formula	space group	case	functional	remark	result
K2SiP2	Ibam, #72	T/K = 600	r²SCAN+rVV10	-	lattice thermal conductivity 1.4 W/m-K; lattice thermal conductivity without isotope scattering 1.4 W/m-K; lattice thermal conductivity κ_L for 100 nm grains 1.2 W/m-K; phonon thermal diffusivity D_ph 0.90 mm²/s; C_V per unit volume 1.51 MJ/(m³ K); specific-heat-weighted anharmonic phonon linewidth in percent of frequency 5.1
Zr2InN	P6_3/mmc, #194	T/K = 600	r2SCAN	metallic, and in good metals electrons carry most of the heat; by r2SCAN, their part is 23 W/(m K) at 300 K; the lattice part leaves out scattering by electrons, so may be too high	lattice contribution to the thermal conductivity parallel to a 7.2 W/m-K; lattice contribution to the b-axis thermal conductivity 7.2 W/m-K; κ_L,c 3.4 W/m-K
Ba2Cu2ZrS5	C2/m, #12	T/K = 300	r2SCAN	-	lattice contribution to the thermal conductivity parallel to a 1.7 W/m-K; lattice contribution to the b-axis thermal conductivity 3.0 W/m-K; κ_L,c 1.6 W/m-K
Ca2MnWN4	Pmn21	at 300 K	r2SCAN	-	lattice contribution to the thermal conductivity parallel to a 10 W/m-K; lattice contribution to the b-axis thermal conductivity 6.6 W/m-K; κ_L,c 10 W/m-K